Computed values

solid hydrogen peroxide (HO) (space group P4$_{1}$2$_{1}$2), under an applied pressure of 6 GPa / MACE-MPA-0+D3(BJ) (machine-learned potential) / min. optical phonon freq. at Γ (imag. as negative): 101.3 cm^-1
NaTlO2 (space group R3m) / PET-OMAD-S (machine-learned potential) / min. optical phonon freq. at Γ (imag. as negative): 96.39 cm^-1
SrNa$_{2}$GeBr$_{6}$ (space group R3) / PET-OMAD-S (machine-learned potential) / min. optical phonon freq. at Γ (imag. as negative): 44.57 cm^-1
Au$_{2}$GeTe$_{3}$ (space group Imm2) / PET-OMat-S (machine-learned potential) / min. optical phonon freq. at Γ (imag. as negative): 21.66 cm^-1
Sn$_{3}$Ti$_{2}$S$_{4}$Se$_{6}$ (space group P3m1) / r2SCAN+D3(BJ) / min. optical phonon freq. at Γ (imag. as negative): 13.57 cm^-1
ferroelectric orthorhombic hafnium dioxide, biaxially strained by -1% in the (001) plane / r2SCAN / min. optical phonon freq. at Γ (imag. as negative): 125.4 cm^-1 / directionally averaged lattice thermal conductivity κ$_{L}$ at room temperature: 13.18 W m-1 K-1 / mean phonon thermal conductivity κ$_{ph}$ at room temperature, excluding phonon-isotope scattering: 13.22 W m-1 K-1; vs lab value: unstrained HfO2 (monoclinic, P21/c): thermal conductivity = 1.14 W/(m K)
PbGeSO$_{6}$ (space group P312) / PBEsol / min. optical phonon freq. at Γ (imag. as negative): 82.97 cm^-1 / average ε$_{∞}$: 4.423 / polarization-averaged long-wavelength refractive index: 2.103 / signed birefringence (n$_{ε}$ − n$_{ω}$): 0.036
Sn$_{4}$SrSe$_{2}$S$_{3}$ (space group Immm) / PET-OMAD-S (machine-learned potential) / min. optical phonon freq. at Γ (imag. as negative): -64.80 cm^-1
ordered In$_{0.25}$Ga$_{0.75}$P$_{0.75}$Sb$_{0.25}$ (space group R3m), under biaxial strain of +1% in the (0001) plane, other dimensions fixed / PBEsol / min. optical phonon freq. at Γ (imag. as negative): 42.69 cm^-1
TiBa$_{2}$S$_{2}$Te$_{2}$ (space group I4/mmm) / PET-OMat-S (machine-learned potential) / min. optical phonon freq. at Γ (imag. as negative): -104.7 cm^-1
Al$_{3}$CuNiRu (space group Amm2) / PBEsol / min. optical phonon freq. at Γ (imag. as negative): 116.2 cm^-1
Heusler TiCo2Al (space group Fm-3m), +2.4% biaxial strain in the (001) plane / SevenNet-0 (machine-learned potential) / min. optical phonon freq. at Γ (imag. as negative): 105.2 cm^-1